Simulation summary

At the CHGNet 0.3.0 (machine-learned potential) level, SrGa₄O₇ (space group C2/c) shows a volume of the unit cell of 708.4 Å³ and a number of formula units Z of 4.
At the DFT (r2SCAN) level, Rb₂CoF₆ (space group I4/mmm) shows a unit cell volume of 298.3 Å³ and a number of formula units Z of 2.